Formula & Space group & System & Functional & Remark & Result \\
\hline
Cs$_4$BaSn$_3$Se$_9$ & R3 & Mössbauer hyperfine parameters of 119Sn & r2SCAN+rVV10 & - & isomer shift at Sn nuclei (CaSnO$_3$ or SnO$_2$ standard) 1.54 mm/s; Mössbauer quadrupole splitting of tin -0.89 mm/s; electric field gradient (EFG) V$_{zz}$ at tin nuclei 9.74 ×10²¹ V/m²; EFG asymmetry (Sn) 0.82 \\
orthorhombic BaSiO$_3$ & - & iron atom occupying a silicon lattice site (FeSi) & r2SCAN with HSE06 band edges & - & ZPL position for electron capture by a center of charge 0 3.72 eV; structural relaxation energy after a defect of charge 0 captures an electron 1.38 eV; average vibrational quantum for electron capture by a centre of charge 0 77 meV; classical CC-diagram barrier to nonradiative electron trapping by a defect of charge 0 0.99 eV; emission peak energy for radiative electron capture in charge state 0 2.34 eV; photoluminescence linewidth at room temperature for recombination of a conduction-band electron with the defect in charge state 0 0.81 eV \\
ordered Rh$_2$ZnSn$_{0.5}$Ge$_{0.5}$ & P4/mmm & - & r2SCAN & - & perceptual lightness L* 74; CIE a* 1; b* value -1; chroma C* 1 \\
BiNi$_2$ScO$_6$ & R3 & - & r2SCAN+U & - & B/G ratio 2.18; P-wave velocity V$_P$ 6.36 km/s; shear sound velocity 3.39 km/s; average sound speed v$_{avg}$ 3.79 km/s; characteristic Debye temperature Θ 502 K; amorphous limit of the lattice thermal conductivity 1.4 W/(m K) \\
WFe$_4$Al$_3$ & P4/mmm & - & r2SCAN + SOC & - & magnetocrystalline anisotropy constant 2.46 MJ/m³; magnetic anisotropy ΔE 0.39 meV per magnetic atom \\
Gd$_2$OsB$_6$ & Pbam & - & r2SCAN & - & mean atoms-in-molecules (AIM) charge on Gd 1.60 e; mean atoms-in-molecules (AIM) charge on Os -0.10 e; mean atoms-in-molecules (AIM) charge on B -0.52 e \\
ScNbRh$_2$Bi$_2$ & Pmn2$_1$ & - & r2SCAN & - & elastic modulus c$_{44}$ 53.5 GPa; elastic modulus c$_{55}$ 52.5 GPa; elastic modulus c$_{66}$ 51.6 GPa \\
ordered AgGa$_{0.5}$Al$_{0.5}$S$_2$ & I$\bar{4}$ & - & r2SCAN & signs depend on the cell's orientation & r41 (electronic contribution) -1.10 pm/V; r63 (electronic contribution) -1.03 pm/V; r51 (electronic contribution) 0.57 pm/V; r13 (electronic contribution) 0.54 pm/V \\
NbPd$_2$ & Immm & - & LDA & - & density of states within about 0.2 eV of the Fermi energy 0.627 states/eV per atom; Fermi-surface average of v$_F$ 5.400 10⁵ m/s \\
Ba$_2$La$_2$Cu$_2$Ti$_2$O$_{11}$ & P4/mmm & - & r2SCAN+U & - & electric field gradient (EFG) V$_{zz}$ at barium nuclei 3.69 ×10²¹ V/m²; EFG asymmetry (Ba) 0.00; abs(C$_Q$) for Ba 21.0 MHz; highest-frequency Ba NQR line 10.5 MHz; electric field gradient (EFG) V$_{zz}$ at copper nuclei -11.5 ×10²¹ V/m²; EFG asymmetry (Cu) 0.00 \\
LiBH$_4$ & Pnma & - & GW (G₀W₀@r2SCAN) & - & calculated band gap 10.6 eV \\
Mg$_2$NbPd$_3$ & P4/mmm & - & optB86b-vdW & - & volume 16 Å³ per atom \\